- Cs$_5$AsP$_4$Se$_{12}$ [P4$_2$/m]: r2SCAN+rVV10 mean Bader charge on cesium atoms 0.81 e, mean Bader charge on arsenic atoms 0.67 e, mean Bader charge on phosphorus atoms 0.45 e, mean Bader charge on selenium atoms -0.54 e
- MgZnPo$_2$ [I$\bar{4}$2d]: r2SCAN+rVV10 mean Bader charge on magnesium atoms 1.56 e, mean Bader charge on zinc atoms 0.50 e, mean Bader charge on polonium atoms -1.03 e
- Eu$_2$YbNbO$_6$ [P2$_1$/c]: r2SCAN mean Bader charge on europium atoms 1.73 e, mean Bader charge on ytterbium atoms 1.91 e, mean Bader charge on niobium atoms 2.81 e, mean Bader charge on oxygen atoms -1.36 e
- Ca$_{13}$Al$_{14}$ [C2/m]: r2SCAN mean Bader charge on calcium atoms 1.28 e, mean Bader charge on aluminum atoms -1.19 e